First-principles data

Co<sub>2</sub>Ni<sub>7</sub>Pt<sub>2</sub> (C2/m); r2SCAN; ΔE<sub>hull</sub>: 35 meV per atom; E<sub>coh</sub>: 4.89 eV atom⁻¹; DOS at E<sub>F</sub>: 1.06 per eV per atom; bare linear specific-heat coefficient γ<sub>b</sub>: 27.5 mJ/(mol K²); theoretical density: 12.01 g cm⁻³; formation energy with SOC: -0.040 eV atom⁻¹
Ca<sub>4</sub>Au<sub>3</sub>Zn (Pmm2); r2SCAN; ΔE<sub>hull</sub>: 12 meV per atom; E<sub>coh</sub>: 3.22 eV atom⁻¹; DOS at E<sub>F</sub>: 0.54 per eV per atom; bare linear specific-heat coefficient γ<sub>b</sub>: 10.24 mJ/(mol K²); theoretical density: 6.67 g cm⁻³; formation energy with SOC: -0.718 eV atom⁻¹
CoPSe (Pmn2<sub>1</sub>); r2SCAN; ΔE<sub>hull</sub>: 23 meV per atom; E<sub>coh</sub>: 4.00 eV atom⁻¹; DOS at E<sub>F</sub>: 0.02 per eV per atom; bare linear specific-heat coefficient γ<sub>b</sub>: 0.15 mJ/(mol K²); theoretical density: 6.29 g cm⁻³ [measured: CoPSe (pyrite type, high-pressure modification, Pa-3): density = 6.29 g/cm³ (298 K, X-ray density)]
Ca3Mg (Cmcm); r2SCAN; ΔE<sub>hull</sub>: 37 meV per atom; E<sub>coh</sub>: 2.00 eV atom⁻¹; DOS at E<sub>F</sub>: 0.83 per eV per atom; bare linear specific-heat coefficient γ<sub>b</sub>: 7.80 mJ/(mol K²); theoretical density: 1.58 g cm⁻³
Au4Zn2Sn3 (C2/m); r2SCAN; ΔE<sub>hull</sub>: 104 meV per atom; E<sub>coh</sub>: 3.00 eV atom⁻¹; DOS at E<sub>F</sub>: 0.33 per eV per atom; bare linear specific-heat coefficient γ<sub>b</sub>: 7.11 mJ/(mol K²); theoretical density: 11.24 g cm⁻³; formation energy with SOC: -0.067 eV atom⁻¹
Ca<sub>3</sub>Ag<sub>2</sub>Zn<sub>9</sub> (Immm); r2SCAN; ΔE<sub>hull</sub>: 9 meV per atom; E<sub>coh</sub>: 2.07 eV atom⁻¹; DOS at E<sub>F</sub>: 0.36 per eV per atom; bare linear specific-heat coefficient γ<sub>b</sub>: 12.0 mJ/(mol K²); theoretical density: 5.92 g cm⁻³
LaNi<sub>2</sub>Cu<sub>2</sub> (I4/mmm); r2SCAN; ΔE<sub>hull</sub>: 98 meV per atom; E<sub>coh</sub>: 4.33 eV atom⁻¹; DOS at E<sub>F</sub>: 0.46 per eV per atom; bare linear specific-heat coefficient γ<sub>b</sub>: 5.40 mJ/(mol K²); theoretical density: 8.03 g cm⁻³
SrScMg<sub>2</sub>In<sub>4</sub> (R-3m); r2SCAN; ΔE<sub>hull</sub>: 102 meV per atom; E<sub>coh</sub>: 2.71 eV atom⁻¹; DOS at E<sub>F</sub>: 0.42 per eV per atom; bare linear specific-heat coefficient γ<sub>b</sub>: 8.00 mJ/(mol K²); theoretical density: 4.99 g cm⁻³
Co<sub>5</sub>Ga<sub>4</sub>Ge (P4/mmm); r2SCAN; ΔE<sub>hull</sub>: 42 meV per atom; E<sub>coh</sub>: 4.02 eV atom⁻¹; DOS at E<sub>F</sub>: 0.34 per eV per atom; bare linear specific-heat coefficient γ<sub>b</sub>: 8.0 mJ/(mol K²); theoretical density: 9.15 g cm⁻³
NbMoCo<sub>6</sub> (Pmm2); r2SCAN; ΔE<sub>hull</sub>: 84 meV per atom; E<sub>coh</sub>: 5.01 eV atom⁻¹; DOS at E<sub>F</sub>: 0.56 per eV per atom; bare linear specific-heat coefficient γ<sub>b</sub>: 10.56 mJ/(mol K²); theoretical density: 9.27 g cm⁻³
Nb<sub>10</sub>Ge<sub>6</sub>N (P-31m); r2SCAN; ΔE<sub>hull</sub>: 0.0 meV per atom; E<sub>coh</sub>: 6.08 eV atom⁻¹; DOS at E<sub>F</sub>: 0.59 per eV per atom; bare linear specific-heat coefficient γ<sub>b</sub>: 23.6 mJ/(mol K²); theoretical density: 8.49 g cm⁻³
Zr<sub>2</sub>Mn<sub>4</sub>Fe<sub>3</sub>C<sub>3</sub> (C2/c); r2SCAN; ΔE<sub>hull</sub>: 131 meV per atom; E<sub>coh</sub>: 5.33 eV atom⁻¹; DOS at E<sub>F</sub>: 0.38 per eV per atom; bare linear specific-heat coefficient γ<sub>b</sub>: 10.7 mJ/(mol K²); theoretical density: 7.06 g cm⁻³
Sc<sub>5</sub>Rh<sub>4</sub>Au (P4/mmm); r2SCAN; ΔE<sub>hull</sub>: 11 meV per atom; E<sub>coh</sub>: 5.55 eV atom⁻¹; DOS at E<sub>F</sub>: 0.35 per eV per atom; bare linear specific-heat coefficient γ<sub>b</sub>: 8.2 mJ/(mol K²); theoretical density: 8.08 g cm⁻³; formation energy with SOC: -1.026 eV atom⁻¹
FeRhAl<sub>2</sub> (P4/mmm); r2SCAN; ΔE<sub>hull</sub>: 35 meV per atom; E<sub>coh</sub>: 4.99 eV atom⁻¹; DOS at E<sub>F</sub>: 0.17 per eV per atom; bare linear specific-heat coefficient γ<sub>b</sub>: 1.64 mJ/(mol K²); theoretical density: 6.83 g cm⁻³
Y<sub>2</sub>Pd<sub>2</sub>Cu<sub>15</sub> (R-3m); r2SCAN; ΔE<sub>hull</sub>: 31 meV per atom; E<sub>coh</sub>: 4.13 eV atom⁻¹; DOS at E<sub>F</sub>: 0.34 per eV per atom; bare linear specific-heat coefficient γ<sub>b</sub>: 15.4 mJ/(mol K²); theoretical density: 8.57 g cm⁻³
BaMgSb<sub>2</sub> (I4/mmm); r²SCAN+rVV10; ΔE<sub>hull</sub>: 8 meV per atom; E<sub>coh</sub>: 3.34 eV atom⁻¹; DOS at E<sub>F</sub>: 0.16 per eV per atom; bare linear specific-heat coefficient γ<sub>b</sub>: 1.52 mJ/(mol K²); theoretical density: 5.25 g cm⁻³; formation energy with SOC: -0.932 eV atom⁻¹
Sr<sub>3</sub>In<sub>4</sub>Al<sub>2</sub> (Cm); r2SCAN; ΔE<sub>hull</sub>: 20 meV per atom; E<sub>coh</sub>: 2.96 eV atom⁻¹; DOS at E<sub>F</sub>: 0.26 per eV per atom; bare linear specific-heat coefficient γ<sub>b</sub>: 5.49 mJ/(mol K²); theoretical density: 5.07 g cm⁻³
Ca<sub>4</sub>AgZn<sub>3</sub> (R-3m); r2SCAN; ΔE<sub>hull</sub>: 33 meV per atom; E<sub>coh</sub>: 2.19 eV atom⁻¹; DOS at E<sub>F</sub>: 0.53 per eV per atom; bare linear specific-heat coefficient γ<sub>b</sub>: 10.00 mJ/(mol K²); theoretical density: 3.93 g cm⁻³
Ba<sub>2</sub>ScPd<sub>4</sub>Sn<sub>3</sub> (P-4m2); r2SCAN; ΔE<sub>hull</sub>: 84 meV per atom; E<sub>coh</sub>: 4.20 eV atom⁻¹; DOS at E<sub>F</sub>: 0.53 per eV per atom; bare linear specific-heat coefficient γ<sub>b</sub>: 12.4 mJ/(mol K²); theoretical density: 7.51 g cm⁻³; formation energy with SOC: -0.767 eV atom⁻¹
Mg3HfPd4 (I4/mmm); r2SCAN; ΔE<sub>hull</sub>: 8 meV per atom; E<sub>coh</sub>: 4.20 eV atom⁻¹; DOS at E<sub>F</sub>: 0.53 per eV per atom; bare linear specific-heat coefficient γ<sub>b</sub>: 10.08 mJ/(mol K²); theoretical density: 8.54 g cm⁻³; formation energy with SOC: -0.710 eV atom⁻¹
SrRu<sub>2</sub>Si<sub>2</sub> (Fddd); r2SCAN; ΔE<sub>hull</sub>: 0.0 meV per atom; E<sub>coh</sub>: 5.50 eV atom⁻¹; DOS at E<sub>F</sub>: 0.21 per eV per atom; bare linear specific-heat coefficient γ<sub>b</sub>: 2.45 mJ/(mol K²); theoretical density: 5.95 g cm⁻³
Sc2Mn2Ni15 (R-3m); r2SCAN; ΔE<sub>hull</sub>: 63 meV per atom; E<sub>coh</sub>: 4.63 eV atom⁻¹; DOS at E<sub>F</sub>: 0.87 per eV per atom; bare linear specific-heat coefficient γ<sub>b</sub>: 39.1 mJ/(mol K²); theoretical density: 7.80 g cm⁻³
ordered Mg<sub>1.5</sub>Zn<sub>0.5</sub>Ga (Cmmm); r2SCAN; ΔE<sub>hull</sub>: 63 meV per atom; E<sub>coh</sub>: 2.15 eV atom⁻¹; DOS at E<sub>F</sub>: 0.32 per eV per atom; bare linear specific-heat coefficient γ<sub>b</sub>: 2.22 mJ/(mol K²); theoretical density: 4.26 g cm⁻³
Y<sub>5</sub>Pt<sub>2</sub>Sb (I4/mcm); r2SCAN; ΔE<sub>hull</sub>: 11 meV per atom; E<sub>coh</sub>: 5.41 eV atom⁻¹; DOS at E<sub>F</sub>: 0.73 per eV per atom; bare linear specific-heat coefficient γ<sub>b</sub>: 13.68 mJ/(mol K²); theoretical density: 7.73 g cm⁻³; formation energy with SOC: -1.093 eV atom⁻¹